DFT results

N12 run on Ca₂SrRa₃Se₃Te₃ [Cm] finished: computed electronic band gap = 1.71 eV
vdW-DF-cx run on GaCuMg₄ [I422], +2.4% biaxial strain in the (110) plane finished: computed electronic band gap = 0.00 eV